DFT results

Ti-Zn-Ga compound Ti$_{11}$Zn$_{9}$Ga$_{4}$ (Cmmm); r2SCAN meta-GGA; calculated VBM–CBM gap 0.00 eV